Calculated properties

We ran r²SCAN+rVV10 shifted to the HSE06 gap on CdSnSBr2 (Cmcm) and found that its direct absorption onset at α = 1 μm⁻¹ is 3.23 eV, its calculated absorption onset energy minus bandgap is 0.24 eV, its direct absorption onset at α = 10 μm⁻¹ is 3.71 eV, its α_dir(589 nm) is 0.00 per μm and its maximum theoretical PV efficiency for a 0.5-micrometer-thick absorber (direct absorption only) is 2.7 %.

We ran r2SCAN meta-GGA on magnesium disulfate (MgS₂O₇) (#2) (at a temperature of 300 K) and found that its isochoric volumetric heat capacity is 1.92 MJ/(m³ K).

When Si5O(PO4)6 (R-3) is calculated with r2SCAN meta-GGA, the frequency of the strongest IR mode is 1098 cm⁻¹, the IR intensity of the most intense mode is 4389 km/mol, the combined IR intensity of all vibrational modes is 32310 km/mol and the maximum polar-mode LO frequency ωLO is 1320 cm⁻¹.

We ran r²SCAN+rVV10 on NiSbTe3 (C2/m) and found that its electric field gradient (EFG) Vzz at nickel nuclei is 0.73 ×10²¹ V/m², its (Vxx − Vyy)/Vzz at the Ni site is 0.66, its Ni quadrupolar coupling magnitude is 2.87 MHz, its max. NQR freq. (Ni) is 1.53 MHz, its electric field gradient (EFG) Vzz at antimony nuclei is -11.5 ×10²¹ V/m² and its (Vxx − Vyy)/Vzz at the Sb site is 0.57.